r2SCAN+rVV10 gives the 189Os Mössbauer spectrum of OsO2F3 [P21/c] an average isomer shift relative to a ¹⁸⁹Ir source of -1.75 mm/s.